{"compound": "LiSrSb", "space_group": "P63/mmc, hexagonal", "method": "DFT-HSE06", "calculated Eg^dir [eV]": 1.82, "calculated band gap with SOC [eV]": 1.19}
{"compound": "C22H28I2N4O2PtS2", "space_group": "P-1, triclinic", "method": "r2SCAN+rVV10", "magnitude of CQ(S) [MHz]": 30.9, "frequency of the uppermost S NQR line [MHz]": 15.8, "electric field gradient Vzz at I [×10²¹ V/m²]": 67.8, "EFG asymmetry (I)": 0.20, "magnitude of CQ(I) [MHz]": 1127, "frequency of the uppermost I NQR line [MHz]": 336}